Computed values

Zn2AlO2N [Cmc21], O vacancy
functional: r2SCAN with HSE06 band edges
remark: further charges may be stable
E(+2/0) - E_VBM: 1.53 eV
E_CBM - E(+2/0): 1.78 eV

cubic indium(III) oxide, Ge replacing In neighboring W replacing In
functional: HSE06
E(+4/+2) - E_VBM: 2.48 eV
E_CBM - E(+4/+2): 0.12 eV

double perovskite Sr2NdTaO6, Ta vacancy
functional: r2SCAN with HSE06 band edges
remark: 4f levels left out
E(+3/+2) - E_VBM: 1.32 eV
E_CBM - E(+3/+2): 3.95 eV
E(0/-1) - E_VBM: 1.68 eV
E_CBM - E(0/-1): 3.60 eV
E(-1/-3) - E_VBM: 2.04 eV
E_CBM - E(-1/-3): 3.23 eV

beta-gallium(III) oxide [C2/m], C replacing O neighboring Hf replacing Ga
functional: r2SCAN
remark: the host may rearrange around C_O–Hf_Ga(+2)
E(+2/+1) - E_VBM: 1.09 eV

CdInPS [R3m], O replacing P
functional: HSE06
E(+1/0) - E_VBM: 1.49 eV
E_CBM - E(+1/0): 0.09 eV

Bi3ScO6 [R-3], H in an interstitial position
functional: DD-RSH-CAM
E(+1/-1) - E_VBM: 3.17 eV
E_CBM - E(+1/-1): 0.89 eV

TaVO5 [P21/c], Ta vacancy, site 4e at 0.44 0.75 0.8
functional: r2SCAN with HSE06 band edges
remark: further charges may be stable
E(+3/-1) - E_VBM: 1.48 eV
E_CBM - E(+3/-1): 2.12 eV
E(-1/-5) - E_VBM: 2.36 eV
E_CBM - E(-1/-5): 1.24 eV

Mg2(BO3)F [Pnma], Cl replacing O, 4c site (0.03, 0.25, 0.86)
functional: r2SCAN with HSE06 band edges
E(+1/-1) - E_VBM: 4.78 eV
E_CBM - E(+1/-1): 1.76 eV